{"formula": "TlHF3", "sg": "C2/c", "xc": "DFT-r2SCAN", "formation energy [eV per atom]": -1.84}
{"formula": "Rb3TlCr2O8", "sg": "P-3m1", "xc": "DFT-r2SCAN", "formation energy [eV per atom]": -1.97}
{"formula": "PbSnTeSe", "sg": "R3m", "xc": "HSEsol", "formation energy [eV per atom]": -0.42}
{"formula": "Mg3Zn7Ga2", "sg": "R-3m", "xc": "DFT-r2SCAN", "formation energy [eV per atom]": -0.05}
{"formula": "Al5Sn", "sg": "Cmmm", "xc": "DFT (LDA)", "formation energy [eV per atom]": 0.10}
{"formula": "CrPaF6", "sg": "I4/mmm", "xc": "r2SCAN+U", "formation energy [eV per atom]": -3.55}
{"formula": "W3VS8", "sg": "P-6m2", "xc": "DFT (LDA)", "remark": "doubtful", "formation energy [eV per atom]": -1.13}
{"formula": "KNaFe2Cl8", "sg": "C2/m", "xc": "r2SCAN+U+rVV10", "formation energy [eV per atom]": -1.42}
{"formula": "SnNb6S8", "sg": "P-3", "xc": "DFT-r2SCAN", "formation energy [eV per atom]": -1.17}
{"formula": "Ni2Pt5O12", "sg": "P2/m", "xc": "r2SCAN+U", "formation energy [eV per atom]": -0.75}
{"formula": "CaZn4O5", "sg": "I4/mmm", "xc": "DFT-HSE06", "formation energy [eV per atom]": -1.67}
{"formula": "TiPdGe", "sg": "P-6m2", "xc": "PET-OMat-S (machine-learned potential)", "formation energy [eV per atom]": -0.63}
{"formula": "Cr2Co", "sg": "Fd-3m", "xc": "RPA@r2SCAN", "formation energy [eV per atom]": 0.38}
{"formula": "LuYRh8B8", "sg": "P-4m2", "xc": "DFT-r2SCAN", "formation energy [eV per atom]": -0.63}
{"formula": "Fe4MnPdPt4Ni2", "sg": "P4mm", "xc": "DFT-HSE06", "formation energy [eV per atom]": -0.43}
{"formula": "ZrAlC", "sg": "P4/nmm", "xc": "PET-MAD-S 1.6 (machine-learned potential)", "formation energy [eV per atom]": -0.74}